Simulation summary

amorphous B0.9Si0.1O1.55 on 4H-SiC by dielectric-dependent PBE0 (remark: a learned potential made the glass) => calculated insulator gap 10.652 eV